First-principles data

At the revPBE level, W3Cu (Pm-3m, no. 221) shows a unit cell volume (Z = 1) of 61.42 Å³.
At the PET-OMAD-S (machine-learned potential) level, NaKCd2As2 (P4mm) shows a unit cell volume of 151.8 Å³ and a number of formula units Z of 1.
At the r2SCAN+rVV10 level, Zn4P2S (P42/nmc, no. 137) shows a cell volume V (14 atoms) of 256.6 Å³ and a volume per atom of 18.33 Å³.
According to MACE-MPA-0+D3(BJ) (machine-learned potential), sinoite (disilicon dinitride oxide) has a cell volume (20 atoms) of 237.9 Å³ and a volume per atom of 11.90 Å³.
According to DFT (PBEsol), Ca2BeN2 (I4/mmm, no. 139) has a volume of the conventional unit cell of 141.8 Å³ and a number of atoms in the cell of 10.
According to DFT (PBEsol), MgZnSn (P63mc, no. 186) has a cell volume V (6 atoms) of 125.2 Å³.
According to DFT (PBEsol), Pt3Si2 (Cmcm, no. 63) has a unit cell volume (20 atoms) of 296.6 Å³.
According to r2SCAN meta-GGA, CuRe2Co3Si3 (Amm2, no. 38) has a cell volume V of 214.9 Å³, a number of formula units Z of 2 and a volume per atom of 11.94 Å³.
According to DFT (PBEsol), Mg4Mn4Sn3Ge (I4mm, no. 107) has a cell volume V of 432.4 Å³, a number of formula units Z of 2 and a volume per atom of 18.02 Å³.
According to PET-OMAD-S (machine-learned potential), Zr3Sc2Zn (P4/mmm, no. 123) has a unit cell volume of 126.3 Å³, a number of atoms in the cell of 6 and a volume per atom of 21.04 Å³.
According to HISS, SrCrF6 (P312) has a unit-cell volume (8 atoms) of 125.5 Å³.
According to DFT (PBEsol), PtPdGeSi (Pmn21, no. 31) has a unit cell volume (8 atoms) of 123.1 Å³.
At the DFT (PBE) level, CdTiBi2 (R-3m, no. 166) shows a unit cell volume (hexagonal axes) of 328.2 Å³, a number of atoms in the cell of 12 and a volume per atom of 27.35 Å³.
According to PET-OMat-S (machine-learned potential), omega-tantalum metal has a volume of the unit cell (3 atoms) of 55.96 Å³.
At the r2SCAN+rVV10 level, NaZnSbS3 (P21/m, no. 11) shows a unit cell volume (Z = 2) of 307.0 Å³ and a volume per atom of 25.58 Å³.
According to HSEsol, Y2CdSe4 (P2/m, no. 10) has a volume of the conventional unit cell of 183.4 Å³ and a number of atoms in the cell of 7.
According to r2SCAN+rVV10, Mg4AsTe2I (I-42m) has a unit cell volume (Z = 2) of 517.4 Å³ and a volume per atom of 32.34 Å³.
According to r2SCAN+rVV10, C14H13NO3S (P-1, no. 2) has a volume of the conventional unit cell of 605.4 Å³, a number of atoms in the cell of 64 and a volume per atom of 9.460 Å³.
At the r2SCAN+rVV10 level, NbO2(ClO2) (Cm, no. 8) shows a cell volume V of 358.1 Å³ and a number of formula units Z of 4.
According to r2SCAN meta-GGA, Cu4IrO4 (I4/m, no. 87) has a conventional cell volume of 238.9 Å³ and a number of atoms in the cell of 18.
At the r2SCAN meta-GGA level, TiWCu2Rh2 (Imm2) shows a unit cell volume of 166.5 Å³, a number of formula units Z of 2 and a volume per atom of 13.88 Å³.
According to DFT-LDA, NiSBr (Pmmn, no. 59) has a cell volume V (6 atoms) of 113.5 Å³.
At the PET-OMat-S (machine-learned potential) level, IrCu (P4mm, no. 99) shows a unit-cell volume of 80.01 Å³, a number of formula units Z of 3 and a volume per atom of 13.34 Å³.
At the PET-MAD-S 1.6 (machine-learned potential) level, cubic perovskite PbSnO3 (Pm-3m) shows a cell volume V (Z = 1) of 67.90 Å³.